First-principles data

In2I2Br [P1] by r²SCAN+rVV10 -> average Bader volume of In 30.0 Å^3, average Bader volume of I 49.6 Å^3, average Bader volume of Br 38.7 Å^3
orthorhombic Ga2ThBr6 [Pnnm] by r²SCAN+rVV10 -> average Bader volume of Ga 23.8 Å^3, average Bader volume of Th 21.5 Å^3, average Bader volume of Br 40.5 Å^3